First-principles data

r2SCAN+rVV10 gives BaZrAs2 (space group R3m) a permittivity at 633 nm (ε1) of 2.6 and a permittivity at 633 nm (ε2) of 8.9.
r²SCAN gives antiperovskite Cr3PtN (remark: not the ground state; doubtful) a lowest optical phonon at the zone centre (negative if imaginary) of -108.4 cm⁻¹.
HSE06 predicts that a substitutional Si impurity at the Ga site (Si_Ga) in ZnGa3ON3 (space group No. 1) (site 1a at 0.16 0.83 0.75) (remark: further charges may be stable) has a transition level above valence band (+1/0) of 2.58 eV and a transition level below conduction band (+1/0) of 0.03 eV.
r²SCAN predicts that Ta3Ru5B2 (space group No. 127) has a mean Bader charge (Ta) of 1.38 e, a mean Bader charge (Ru) of -0.72 e and a mean Bader charge (B) of -0.28 e.
r2SCAN+rVV10 predicts that C7H13N3O5 (space group P21) has an electron effective mass of 15.00 m_e.
r²SCAN gives CsMgPO4 (cesium magnesium phosphate) (space group No. 14) an electronic permittivity of 2.40, an ionic permittivity of 4.98, a refractive index of 1.55, a birefringence of 0.003, a reflectance below the gap of 0.046 and an electronic polarisability of 9.08 Å³ per formula unit.
r²SCAN gives PtAu2Sn8 (space group No. 12) an absorption of a small sphere in water (400 to 700 nm) of 9.0 μm²/μm³ and an absorption of a small sphere in water (700 to 1350 nm) of 2.3 μm²/μm³.
PET-OMat-S+D3(BJ) (machine-learned potential) predicts that Cd2Pb2SnS5 (space group No. 160) has a lowest optical phonon at the zone centre (negative if imaginary) of 36.79 cm⁻¹.